DFT results

Calculations on monoclinic C5H6N6 (P2/c) with r²SCAN+rVV10 yield an electron effective mass along b of 4.1 m_e, a m_e* at 15° from a of 7.2 m_e and an effective electron mass at 15° to the ab-plane normal of 22 m_e.
With r²SCAN with HSE06 band edges, we obtain for N_S in olivine-type calcium thiosilicate (site 4c at 0.05 0.25 0.72) a zero-phonon line for electron capture in charge state 0 of 3.16 eV, a Franck-Condon shift d_FC for capture of an electron by a center of charge 0 of 0.85 eV, a mean phonon energy of the q → q − 1 electron-capture transition with q = 0 of 44 meV, a lower bound on the Huang–Rhys factor S for electron capture in charge state 0 of 19.4, a classical CC-diagram barrier to nonradiative electron trapping by a defect of charge 0 of 1.59 eV and a photoluminescence peak energy for radiative recombination of a conduction-band electron with the defect in charge state 0 of 2.32 eV.
With r²SCAN+rVV10 shifted to the HSE06 gap, we obtain for monoclinic MnP2S6 (C2) a calculated absorption edge offset above E_g of 0.17 eV, a lowest photon energy with direct absorption coefficient α_dir ≥ 10 μm⁻¹ of 1.46 eV, an α at 589 nm (direct transitions only) of 25 per μm and an ideal solar conversion efficiency of a 0.5 micron thick PV cell without phonon-assisted absorption of 27.7 %.
With r²SCAN+rVV10, we obtain for KNaCd2Br6 (R3) a distance to the convex hull of 57 meV atom⁻¹, a crystal binding energy relative to isolated atoms of 2.70 eV atom⁻¹ and a D_calc of 4.24 g cm⁻³.
With r2SCAN, we obtain for tetragonal MnTaN (P4/nmm) a bulk modulus K of 207 GPa.
Calculations on K2MnSnF6 (R-3) with r²SCAN+U yield a m_e* in the ab plane of 1.0 m_e and an effective mass of electrons along the crystallographic c axis of 2.6 m_e.
Calculations on FeTi2O5 (Cmcm) (at 600 K) with r²SCAN+U yield a lattice thermal conductivity along the a axis of 4.4 W/(m K), a lattice contribution to the b-axis thermal conductivity of 4.0 W/(m K) and a lattice thermal conductivity along the c axis of 3.8 W/(m K).
Calculations on monoclinic RbKCaPbO4 (P2/m) with r2SCAN yield a directionally averaged hole effective mass (harmonic mean) of 1.409 m_e, a maximum zone-centre vibrational frequency of the computational cell of 460.2 1/cm and a mixing enthalpy with respect to P2/m K2CaPbO4 and P2/m Rb2CaPbO4 of 17.73 meV atom⁻¹.
With r2SCAN, we obtain for a (101)-oriented tetragonal double perovskite strontium zinc tungstate surface (terminated by half a layer of Zn over O, from the bulk band edges) a CBM depth below vacuum of 1.76 eV.
Calculations on rhombohedral NaY2TaO6 (R3) with HSE06 yield a calculated band gap of 6.18 eV.
Calculations on Ir19Al17Si25 (Imm2) with r2SCAN yield a D_calc of 8.68 g cm⁻³, a crystal binding energy relative to isolated atoms of 5.78 eV atom⁻¹ and a density of states at the Fermi level of 0.29 per eV per atom.
Calculations on cubic Fe2IrSi (F-43m) with r²SCAN + SOC yield a μ₀M_spin of 1.25 T.
Calculations on monoclinic potassium bismuth double tungstate (KBiW2O8) (C2/c) with r2SCAN yield a mean atomic volume of 13.8 Å³/atom.
Calculations on tetragonal Li2SrAsP (I4mm) with SCAN0 yield a calculated smallest direct gap of 2.164 eV.
Calculations on trigonal RbAgPuCl6 (P-31c) with r²SCAN+rVV10 shifted to the HSE06 gap yield an ordinary refractive index at 589 nm of 1.96 and a refractive index n_c at 589 nm of 1.77.
Calculations on tetragonal LaYGa4 (I-4m2) with r2SCAN yield a shear modulus μ of 53.6 GPa, a tensile modulus of 131 GPa, a Poisson ratio of 0.22, a D_calc of 6.28 g cm⁻³, a K of 77.6 GPa and a universal anisotropy index A^U of 0.21.